Simulation summary

Task: estimate the r2SCAN and r2SCAN+rVV10 result for SrAg2TeSe (space group P3m1).
Answer: static dielectric constant 13.6

Task: estimate the DFT-PBEsol result for Ga2Al3P5 (space group R3m) (at 4 GPa).
Answer: static dielectric constant 11.0

Task: estimate the DFT-r2SCAN result for Ba2SbAsO7 (space group Imma).
Answer: static dielectric constant 21.5

Task: estimate the r2SCAN+U and HSE06 result for MnTiV2O6 (space group P1).
Answer: static dielectric constant 19.3